DFT results

YPdZnGe2 (space group I-4m2, No. 119) by r2SCAN meta-GGA -> unscreened Drude plasma energy 4.33 eV, smallest eigenvalue of the unscreened plasma frequency tensor 3.88 eV, ħω of the lowest plasmon 15.44 eV, onset of interband transitions 0.48 eV, quasi-static Q_LSPR (−ε_1/ε_2) at 633 nm 0.01, fraction of incident sunlight absorbed by an opaque specimen 45 %